Calculated properties

r2SCAN predicts that NaY(SO4)2 (sodium yttrium double sulfate) (space group P21/m) (calculated at 300 K) has a b-axis κph within one 100 nm crystallite of 2.0 W m-1 K-1 and a lattice thermal conductivity along the c axis within a single 100 nm grain of 0.89 W m-1 K-1.

r2SCAN gives Mg4GeSi (space group P4/mmm) (calculated at 600 K) a lattice thermal conductivity κL of an individual 100 nm crystallite along the a axis of 3.2 W m-1 K-1, a b-axis κph within one 100 nm crystallite of 3.2 W m-1 K-1 and a lattice thermal conductivity along the c axis within a single 100 nm grain of 2.9 W m-1 K-1.

r²SCAN+rVV10 gives Ac2SiI2 (space group R-3m) (calculated at 600 K) a lattice thermal conductivity κL of an individual 100 nm crystallite along the a axis of 1.4 W m-1 K-1, a b-axis κph within one 100 nm crystallite of 1.4 W m-1 K-1 and a lattice thermal conductivity along the c axis within a single 100 nm grain of 0.25 W m-1 K-1.

r2SCAN predicts that kesterite Ag2ZnSiSe4 (calculated at 300 K) has a lattice thermal conductivity κL of an individual 100 nm crystallite along the a axis of 0.55 W m-1 K-1, a b-axis κph within one 100 nm crystallite of 0.55 W m-1 K-1 and a lattice thermal conductivity along the c axis within a single 100 nm grain of 0.42 W m-1 K-1.

r2SCAN predicts that BaNbVO6 (space group P3) (calculated at 300 K) has a lattice thermal conductivity κL of an individual 100 nm crystallite along the a axis of 2.7 W m-1 K-1, a b-axis κph within one 100 nm crystallite of 2.7 W m-1 K-1 and a lattice thermal conductivity along the c axis within a single 100 nm grain of 1.4 W m-1 K-1.

r²SCAN+U gives Na3FeO3 (space group P21/c) (at 300 K) a lattice thermal conductivity κL of an individual 100 nm crystallite along the a axis of 2.7 W m-1 K-1, a b-axis κph within one 100 nm crystallite of 1.9 W m-1 K-1 and a lattice thermal conductivity along the c axis within a single 100 nm grain of 3.0 W m-1 K-1.

r²SCAN+rVV10 predicts that CrSbS4 (space group C2/m) (calculated at 600 K) has a lattice thermal conductivity κL of an individual 100 nm crystallite along the a axis of 0.83 W m-1 K-1, a b-axis κph within one 100 nm crystallite of 9.7 W m-1 K-1 and a lattice thermal conductivity along the c axis within a single 100 nm grain of 6.5 W m-1 K-1.

r2SCAN predicts that olivine-type NaHoGeO4 (calculated at 300 K) has a lattice thermal conductivity κL of an individual 100 nm crystallite along the a axis of 2.5 W m-1 K-1, a b-axis κph within one 100 nm crystallite of 4.0 W m-1 K-1 and a lattice thermal conductivity along the c axis within a single 100 nm grain of 2.8 W m-1 K-1.

r2SCAN predicts that Rb2Hf3OF12 (space group R-3m) (at 300 K) has a lattice thermal conductivity κL of an individual 100 nm crystallite along the a axis of 1.3 W m-1 K-1, a b-axis κph within one 100 nm crystallite of 1.3 W m-1 K-1 and a lattice thermal conductivity along the c axis within a single 100 nm grain of 0.59 W m-1 K-1.

r²SCAN+U gives FeVSbO6 (space group P42nm) (at 300 K) a lattice thermal conductivity κL of an individual 100 nm crystallite along the a axis of 8.4 W m-1 K-1, a b-axis κph within one 100 nm crystallite of 8.4 W m-1 K-1 and a lattice thermal conductivity along the c axis within a single 100 nm grain of 8.7 W m-1 K-1.

r2SCAN gives CuIn2PS2 (space group I-4m2) (calculated at 300 K) a lattice thermal conductivity κL of an individual 100 nm crystallite along the a axis of 4.2 W m-1 K-1, a b-axis κph within one 100 nm crystallite of 4.2 W m-1 K-1 and a lattice thermal conductivity along the c axis within a single 100 nm grain of 2.3 W m-1 K-1.

r2SCAN gives CaNbF7 (space group P21/m) (calculated at 300 K) a lattice thermal conductivity κL of an individual 100 nm crystallite along the a axis of 1.2 W m-1 K-1, a b-axis κph within one 100 nm crystallite of 1.1 W m-1 K-1 and a lattice thermal conductivity along the c axis within a single 100 nm grain of 1.2 W m-1 K-1.

r²SCAN+rVV10 predicts that Mn2HfTe4 (space group C2/m) (calculated at 300 K) has a lattice thermal conductivity κL of an individual 100 nm crystallite along the a axis of 0.94 W m-1 K-1, a b-axis κph within one 100 nm crystallite of 1.7 W m-1 K-1 and a lattice thermal conductivity along the c axis within a single 100 nm grain of 0.85 W m-1 K-1.

r²SCAN+rVV10 gives MgGaAlSe4 (space group I-4) (calculated at 300 K) a lattice thermal conductivity κL of an individual 100 nm crystallite along the a axis of 3.6 W m-1 K-1, a b-axis κph within one 100 nm crystallite of 3.6 W m-1 K-1 and a lattice thermal conductivity along the c axis within a single 100 nm grain of 5.0 W m-1 K-1.

r²SCAN+rVV10 gives Ba2OTe (space group Cmcm) (calculated at 300 K) a lattice thermal conductivity κL of an individual 100 nm crystallite along the a axis of 1.6 W m-1 K-1, a b-axis κph within one 100 nm crystallite of 1.0 W m-1 K-1 and a lattice thermal conductivity along the c axis within a single 100 nm grain of 1.0 W m-1 K-1.

r²SCAN+U predicts that K4CoO4 (space group P42/nmc) (at 300 K) has a lattice thermal conductivity κL of an individual 100 nm crystallite along the a axis of 1.3 W m-1 K-1, a b-axis κph within one 100 nm crystallite of 1.3 W m-1 K-1 and a lattice thermal conductivity along the c axis within a single 100 nm grain of 1.2 W m-1 K-1.

r2SCAN gives Ca3InP3 (space group Pnma) (calculated at 600 K) a lattice thermal conductivity κL of an individual 100 nm crystallite along the a axis of 0.81 W m-1 K-1, a b-axis κph within one 100 nm crystallite of 1.4 W m-1 K-1 and a lattice thermal conductivity along the c axis within a single 100 nm grain of 0.90 W m-1 K-1.

r2SCAN gives Gd3CuGeS7 (space group P63) (calculated at 300 K) a lattice thermal conductivity κL of an individual 100 nm crystallite along the a axis of 1.3 W m-1 K-1, a b-axis κph within one 100 nm crystallite of 1.3 W m-1 K-1 and a lattice thermal conductivity along the c axis within a single 100 nm grain of 1.6 W m-1 K-1.

r²SCAN+rVV10 predicts that Rb2CoS2 (space group Ibam) (calculated at 300 K) has a lattice thermal conductivity κL of an individual 100 nm crystallite along the a axis of 1.0 W m-1 K-1, a b-axis κph within one 100 nm crystallite of 0.66 W m-1 K-1 and a lattice thermal conductivity along the c axis within a single 100 nm grain of 1.8 W m-1 K-1.

r²SCAN+rVV10 gives BaGeP2 (space group I-42d) (at 600 K) a lattice thermal conductivity κL of an individual 100 nm crystallite along the a axis of 0.84 W m-1 K-1, a b-axis κph within one 100 nm crystallite of 0.84 W m-1 K-1 and a lattice thermal conductivity along the c axis within a single 100 nm grain of 0.54 W m-1 K-1.

r²SCAN+U predicts that Ca2TaMoO6 (space group P21/c) (calculated at 600 K) has a lattice thermal conductivity κL of an individual 100 nm crystallite along the a axis of 2.8 W m-1 K-1, a b-axis κph within one 100 nm crystallite of 2.7 W m-1 K-1 and a lattice thermal conductivity along the c axis within a single 100 nm grain of 2.8 W m-1 K-1.

r2SCAN predicts that SrGaGeH (space group P3m1) (calculated at 600 K) has a lattice thermal conductivity κL of an individual 100 nm crystallite along the a axis of 3.8 W m-1 K-1, a b-axis κph within one 100 nm crystallite of 3.8 W m-1 K-1 and a lattice thermal conductivity along the c axis within a single 100 nm grain of 2.3 W m-1 K-1.

r2SCAN predicts that BaSrV4N8 (space group P-31m) (calculated at 300 K) has a lattice thermal conductivity κL of an individual 100 nm crystallite along the a axis of 5.0 W m-1 K-1, a b-axis κph within one 100 nm crystallite of 5.0 W m-1 K-1 and a lattice thermal conductivity along the c axis within a single 100 nm grain of 1.6 W m-1 K-1.

r2SCAN predicts that SnSi2O6 (space group C2/c) (calculated at 300 K) has a lattice thermal conductivity κL of an individual 100 nm crystallite along the a axis of 5.9 W m-1 K-1, a b-axis κph within one 100 nm crystallite of 6.0 W m-1 K-1 and a lattice thermal conductivity along the c axis within a single 100 nm grain of 11 W m-1 K-1.